First-principles data

Cr3MnAl2 (space group P4mm)
functional: r²SCAN
volume: 14 Å³/atom

NbTiC2 (space group R3m)
functional: PBEsol
volume: 11 Å³/atom